Computed values

| Crystal | Symmetry | Theory | Result |
|---|---|---|---|
| Pt2GaGe | P2_1 | DFT (r2SCAN) | cell volume V 125.2 Å³; number of formula units Z 2 |
| Pt3Si | Pm-3m | r2SCAN+rVV10 | unit-cell volume 57.85 Å³; number of formula units Z 1; volume per atom 14.46 Å³ |
| Ta3In | P4/mmm | SG4 | conventional cell volume (Z = 1) 73.66 Å³ |
| Li2BaSiO4 | I-42m | rigid-ion Morse (force field) | unit cell volume (16 atoms) 197.8 Å³ |
| Dy2Fe17C3 | R-3m | DFT (PBE) | unit cell volume (hexagonal axes, 66 atoms) 801.2 Å³; volume per atom 12.14 Å³ |
| ilmenite-type ZnGeO3 | - | DFT (r2SCAN) | unit-cell volume (hexagonal axes, Z = 6) 295.8 Å³ |
| FeSi-type RuSi | - | DFT (LDA) | unit cell volume (8 atoms) 102.2 Å³ |
| Sr3Pd7Sn2 | R-3m | DFT (r2SCAN) | unit cell volume (hexagonal axes) 753.1 Å³; number of atoms in the cell 36; volume per atom 20.92 Å³ |
| Ga4AsP3 | P-43m | DFT (LDA) | unit cell volume 161.2 Å³; number of formula units Z 1 |
| InGaPSb | Pmm2 | DFT (PBE) | cell volume V (8 atoms) 224.8 Å³ |
| KBa3Ag4 | Pmm2 | r2SCAN+rVV10 | unit cell volume (Z = 1) 280.2 Å³ |
| Mn2BiS | C2/m | hybrid DFT (HSE06) | cell volume V 172.3 Å³; number of formula units Z 2; volume per atom 21.54 Å³ |
| Ti3WCo2 | P4/mmm | DFT (r2SCAN) | unit-cell volume 83.66 Å³; number of formula units Z 1 |
| CuGeO2 | P4/nmm | DFT (LDA) | unit cell volume 100.1 Å³; number of atoms in the cell 8 |
| InNbO4 | P2_1/c | DFT (r2SCAN) | cell volume V (Z = 2) 147.9 Å³ |
| chalcopyrite CdSnAs2 | I-42d | HISS | cell volume V 445.1 Å³; number of atoms in the cell 16 |
| CsKAg2TiTe4 | Pma2 | DFT (PBEsol) | volume of the conventional unit cell 595.4 Å³; number of formula units Z 2 |
| MgZnO2 | R-3m | PET-OMat-S (machine-learned potential) | unit cell volume (hexagonal axes) 238.3 Å³; number of atoms in the cell 24 |
| α-ZrSi | Pnma | hybrid DFT (HSE06) | volume of the unit cell (8 atoms) 139.9 Å³ |
| Rb2ScAgF6 | R-3 | SevenNet-l3i5 (machine-learned potential) | unit cell volume (hexagonal axes, Z = 3) 540.6 Å³ |
| MnTiF6 | Fm-3m | TPSS | cell volume V 506.2 Å³; number of formula units Z 4 |
| Ir9HgSn8Te2 | P-3m1 | DFT (r2SCAN) | unit cell volume 426.8 Å³; number of atoms in the cell 20; volume per atom 21.34 Å³ |
| MgRuIn | Amm2 | HISS | cell volume V 200.3 Å³; number of formula units Z 4; volume per atom 16.69 Å³ |
| Li2Fe2PAs | P4mm | DFT (PBEsol) | unit-cell volume 82.11 Å³; number of atoms in the cell 6 |